First-principles data

1. Fe7Co3PdNi3 [P4mm], +3.6% shear deformation between [001] and [100]: DFT (PBEsol) average distance from each atom to its closest neighbor 2.430 angstrom, minimum first-shell coordination distance d_min of Pd 2.582 angstrom, longest center-to-vertex distance in the Pd coordination polyhedron 2.690 angstrom
2. CH7Ga3O [P-1], (010) in-plane biaxial strain of -3.6%, no out-of-plane cell relaxation: rVV10 average distance from each atom to its closest neighbor 1.504 angstrom, minimum first-shell coordination distance d_min of Ga 1.548 angstrom, longest center-to-vertex distance in the Ga coordination polyhedron 1.763 angstrom